Simulation summary

AgCd2GaSe2S2 (Cm, #8)
functional: r²SCAN
electron-phonon coupling strength calculated with r2SCAN at a hole concentration of 0.1 per atom: 0.40
Allen–Dynes log-average phonon frequency (0.1 holes/atom, r2SCAN): 4.9 meV
superconducting Tc from an anisotropic r2SCAN calculation at a hole concentration of 0.1 per atom: 0.2 K
r2SCAN superconducting transition temperature at a doping of 0.1 holes per atom: 0.2 K

ordered AlAs0.25P0.75 (Pmm2, #25)
functional: HSE
CBM effective mass: 0.30 mₑ

B-Ta2O5 (C2/c, #15), Cr interstitial (Cr_i)
functional: r2SCAN with HSE06 band edges
unpaired electron number in the q = 0 state: 0.00

Bi2CdO6 (P321, #150)
functional: r²SCAN
calculated minimum vertical gap between the valence and conduction bands: 0.21 eV
calculated electronic band gap Eg with SOC included: 0.19 eV

amorphous Ge30Se36Te34
functional: r2SCAN+rVV10
remark: a learned potential made the glass; this method failed its lab check; its conductivities tend to be low
Allen–Feldman κ at 600 K: 0.132 W/m-K

ordered TiNi2Ga0.5Al0.5 (P-3m1, #164)
functional: r²SCAN
reflectance at a wavelength of 450 nm: 53 %
reflectance at a wavelength of 550 nm: 56 %
reflectance at a wavelength of 633 nm: 55 %
reflectance at a wavelength of 650 nm: 55 %

ordered Mg0.25Zn0.75WO4 (P2, #3)
functional: r²SCAN
elastic constant C44: 58.8 GPa
elastic constant C55: 75.3 GPa
elastic constant C66: 40.8 GPa
elastic constant C15: -14.1 GPa
elastic constant C25: -1.8 GPa
elastic constant C35: -14.1 GPa

Ca2ScPt4Ge3 (P-4m2, #115)
functional: r²SCAN
λ_dip (reflectance): 630 nm
reflectance at the local minimum of the reflection spectrum: 39 %

Ag3ZnGa6 (P-3m1)
functional: r²SCAN
D(EF): 0.28 per eV per atom

Cu3RhAl4 (Cmmm, #65)
functional: BEEF-vdW
E_f: -0.4 eV per atom

BaP3 (P21/c)
functional: r2SCAN+rVV10 shifted to the HSE06 gap
refractive index nearly perpendicular to (100) at a wavelength of 589 nm: 3.26
index of refraction for b-polarized light (589 nm): 3.53
n(589 nm) at 5° from c: 3.73

Hf5ZrRu4 (P4/mmm)
functional: r²SCAN
D(EF): 0.38 per eV per atom

ZrNb2Ga4 (I4/mmm, #139)
functional: r²SCAN
K0: 144 GPa

CrTa2O5N (Pc, #7)
functional: r2SCAN+U
shortest Ta–N distance: 1.91 Å
shortest Ta–O distance: 1.95 Å
shortest Cr–N distance: 2.00 Å

P-4m2 AlGaAs2(100) [zincblende (110)] on Pbam Ca2SnO4(101)
functional: r2SCAN+rVV10
interface separation energy: 1.36 J m-2
minimum interfacial distance: 1.76 Å
interfacial dipole: 1.82 eV

LiLa2O3 (Immm)
functional: r²SCAN
E_f: -3.0 eV per atom

CuInTe2 (I-42d), (101) surface, ending in Cu over Te, from the bulk band edges
functional: r2SCAN+rVV10
surface ionization potential (IP): 4.8 eV

(11-20) KTaO3 surface (R-3, #148), 5.4 Å slab
functional: GGA-PBEsol
calculated band gap Eg: 4.3 eV
observed: bulk KTaO3 (Pm-3m): band gap = 3.4 eV

Rb2K3OsO6 (C2/m, #12)
functional: HSE
calculated minimum vertical gap between the valence and conduction bands: 1.48 eV

V12Al3Ge (Pmmm, #47)
functional: r²SCAN
first-neighbor distance r(V–V): 2.37 Å
shortest V–Ge distance: 2.65 Å
shortest V–Al distance: 2.67 Å

AgCu4(PO4)3 (C2/c, #15)
functional: r2SCAN+U
distance to the convex hull: 12 meV/atom
mass density: 4.76 g cm⁻³

Bi3InS6 (R3m, #160), electrons as charge carriers
functional: HSE06 with spin–orbit coupling
Seebeck coefficient at 300 K and a carrier concentration of 1e+18 cm⁻³: -373 μV K⁻¹
Seebeck coefficient at 300 K and a carrier concentration of 1e+19 cm⁻³: -180 μV K⁻¹
Seebeck coefficient at 300 K and a carrier concentration of 1e+20 cm⁻³: -34 μV K⁻¹

BaSi4O9 (P321), As on Si's site, site 1a at 0 0 0, in the growth that favours it most
functional: r2SCAN with HSE06 band edges
formation energy with the Fermi level at midgap: 0.93 eV

NbRu2Ga (Fm-3m, #225), same cell size and shape as VRu2Ga
functional: HISS
remark: without LO-TO splitting
maximum zone-center phonon frequency (no LO-TO splitting): 307 cm^-1

KLiPbCl6 (P312, #149)
functional: r2SCAN+rVV10 shifted to the HSE06 gap
static index of refraction (electronic only): 1.81
ε∞: 3.29
refractive index at a wavelength of 589 nm: 1.90
birefringence in the long-wavelength limit: 0.043
birefringence Δn at 589 nm: 0.071
Abbe no.: 9.6

Y3IrAu2In3 (P-62m, #189)
functional: r²SCAN
ρ × λ (worst axis): 32.8 ×10⁻¹⁶ Ω m²

TiV2C2 (R-3m, #166), double counting: fixed, bands: r2scan, kelvin: 600
functional: r2SCAN+DMFT at 600 K with a fixed double counting, paramagnetic
calculated paramagnetic-phase band gap from dynamical mean-field theory: 0.0 eV
effective mass enhancement from dynamical mean-field theory: 1.17
DMFT persistent local moment: 0.05 μ_B
DMFT local moment μ_loc (instantaneous): 1.715 μ_B

Ta4Nb3Co6 (R-3m)
functional: r²SCAN
ρ × λ (worst axis): 18.9 ×10⁻¹⁶ Ω m²
transport spin polarization Pt: -8 %

Ba6NiAgAu2 (R3)
functional: r²SCAN
D(EF): 0.65 per eV per atom

Fe3Co (P4/nmm)
functional: r2SCAN with spin–orbit coupling
spin magnetization: 2.50 T
observed: Fe3Co (phase not stated): saturation magnetisation = 2.504 T (298 K)

Ba(N3)2 (P21/m)
functional: HSE
ε∞: 2.88
refractive index: 1.70
birefringence: 0.311
sub-gap reflectivity R: 0.067
αe: 10.5 Å³ per formula unit

C12H12Na2O14Rb2 (P-1)
functional: r2SCAN+rVV10
elastic constant C11: 47.6 GPa
elastic constant C12: 24.5 GPa
elastic constant C13: 16.7 GPa
elastic constant C22: 46.8 GPa
elastic constant C23: 13.7 GPa
elastic constant C33: 42.4 GPa